DFT results

According to BEEF-vdW, HfNiAg in I4mm has a cell volume V (Z = 2) of 100.8 Å³.
At the PBE level, Lu4NH4 in P-3m1 shows a cell volume V of 119.2 Å³, a number of formula units Z of 1 and a volume per atom of 13.25 Å³.
According to PBE+D3(BJ), CdGeS2 in I4/mcm has a cell volume V (16 atoms) of 400.7 Å³.
According to PBEsol, In2GaAlSb4 in Pmm2 has a cell volume V of 251.3 Å³, a number of formula units Z of 1 and a volume per atom of 31.41 Å³.